Computed values

## Al5C3N [P6_3/mmc, #194], neutral vacancy on the C sublattice, site 2a at 0 0 0, C-rich
r2SCAN meta-GGA results
change of net moment: 0.0 μB

## BaNi2P2O8 [R-3, #148], neutral vacancy on the Ba sublattice, Ba-rich
r²SCAN+U results
change of net moment: 2 μB

## Al2GaCo5B2 [P4/mbm, #127], neutral vacancy on the Al sublattice, Al-rich
r2SCAN meta-GGA results
remark: ends as Ga on Al's site beside a vacancy of Ga
change of net moment: 0.0 μB

## ZnY2S4 [Pnma, #62], neutral vacancy on the Zn sublattice, Zn-rich
r2SCAN meta-GGA results
change of net moment: 0.0 μB

## CrF2 [P21/c], neutral Cr vacancy, Cr-rich
r²SCAN+U results
change of net moment: -6 μB

## zirconium molybdate [C2/m, #12], neutral vacancy on the Mo sublattice, Mo-rich
r²SCAN+rVV10 results
change of net moment: 0.0 μB

## monoclinic barium orthotitanate, neutral vacancy on the Ba sublattice, site 4e at 0.31 0.16 0.07, Ba-rich
r2SCAN meta-GGA results
change of net moment: 0.0 μB